First-principles data

Calculations on Mg₁₂Sb₃AsN₄ (P4/mmm, tetragonal) (face: (1 1 0)) with a search for surface states (r²SCAN+rVV10) yield a theoretical surface band gap of 0.00 eV.